{"compound": "2H-MoS2", "system": "molybdenum-site manganese", "method": "r2SCAN+rVV10 with HSE06 band edges", "trap level E_t − E_v (1+/0) [eV]": 0.23, "trap depth E_c − E_t (1+/0) [eV]": 1.25, "trap level E_t − E_v (0/1-) [eV]": 0.83, "trap depth E_c − E_t (0/1-) [eV]": 0.65, "trap level E_t − E_v (1-/2-) [eV]": 1.40, "trap depth E_c − E_t (1-/2-) [eV]": 0.07}